Simulation summary

Compound  Symmetry  Theory  Median phonon energy weighted by contribution to the resistivity at 77 K [meV]
tetragonal TiNb5Ir2  P-4m2  PBEsol + SOC  18